DFT results

Rb3NaBe2H8 in P-3m1 by r²SCAN -> Na-site Vzz 0.102 ×10²¹ V/m², asymmetry parameter of the electric field gradient at Na 0.00, magnitude of e²qQ/h at the Na site 0.257 MHz, position of the highest-frequency peak in the sodium NQR spectrum 0.128 MHz, Be-site Vzz -0.197 ×10²¹ V/m², asymmetry parameter of the electric field gradient at Be 0.00
hexagonal La2 Ni1 P2 Pt1 in P-6m2 by r²SCAN -> La-site Vzz -4.88 ×10²¹ V/m², asymmetry parameter of the electric field gradient at La 0.00, magnitude of e²qQ/h at the La site 24.3 MHz, position of the highest-frequency peak in the lanthanum NQR spectrum 5.21 MHz, Ni-site Vzz 8.02 ×10²¹ V/m², asymmetry parameter of the electric field gradient at Ni 0.00
orthorhombic Al3 Si1 Sr4 in Pmm2 by r²SCAN -> Si-site Vzz 1.13 ×10²¹ V/m², asymmetry parameter of the electric field gradient at Si 0.61
Y2ZrGe2 in P4/mbm by r²SCAN -> Ge-site Vzz 9.84 ×10²¹ V/m², asymmetry parameter of the electric field gradient at Ge 0.30, magnitude of e²qQ/h at the Ge site 46.6 MHz, position of the highest-frequency peak in the germanium NQR spectrum 7.72 MHz
orthorhombic Al1 Pt1 Ru1 Sc1 in Pmmm by r²SCAN -> Sc-site Vzz 0.83 ×10²¹ V/m², asymmetry parameter of the electric field gradient at Sc 0.47, magnitude of e²qQ/h at the Sc site 4.41 MHz, position of the highest-frequency peak in the scandium NQR spectrum 0.923 MHz, Ru-site Vzz 5.48 ×10²¹ V/m², asymmetry parameter of the electric field gradient at Ru 0.88
monoclinic Al1 Fe4 Y4 in C2/m by r²SCAN -> Al-site Vzz 3.26 ×10²¹ V/m², asymmetry parameter of the electric field gradient at Al 0.31, magnitude of e²qQ/h at the Al site 11.6 MHz, position of the highest-frequency peak in the aluminum NQR spectrum 3.41 MHz
triclinic Cu13 Pd2 in P-1 by r²SCAN -> Pd-site Vzz -1.20 ×10²¹ V/m², asymmetry parameter of the electric field gradient at Pd 0.96, magnitude of e²qQ/h at the Pd site 19.1 MHz, position of the highest-frequency peak in the palladium NQR spectrum 5.10 MHz
tetragonal Nb1 Si1 Y1 in I4/mmm by r²SCAN -> Si-site Vzz -0.47 ×10²¹ V/m², asymmetry parameter of the electric field gradient at Si 0.00